Task: estimate the HISS result for Ga4AlAs2Sb3 [Imm2].
Answer: calculated minimum direct band gap 1.157 eV and harmonic mean of the directional hole effective masses 0.149 m0